| Compound | Space group | Case | Theory | Remark | Result |
|---|---|---|---|---|---|
| Sc2Ni2Al | Immm | - | r2SCAN | - | mean Bader effective charge QB of Sc 1.50 e; mean Bader effective charge QB of Ni -1.85 e; mean Bader effective charge QB of Al 0.70 e |
| BaPdPtO6 | P312 | - | r2SCAN | - | average on-site plus induced spin moment μs per Pt 2 Bohr magnetons |
| tin(II) oxide carbodiimide | Pccn | N-site S | r2SCAN with HSE06 band edges | further charges may be stable | transition level ε(+1/−1) measured from the VBM 1.13 eV; transition level ε(+1/−1) measured down from the CBM 0.86 eV |
| orthorhombic-II hafnium(IV) oxide | - | Hf-site Sn, 1 in 8 | r2SCAN | - | lattice parameter a 5.545 Å; unit cell dimension b 3.330 Å; lattice parameter c 6.472 Å; average of the 9 shortest interatomic distances from the doping site 2.303 Å; volume change per atom 0.502 % |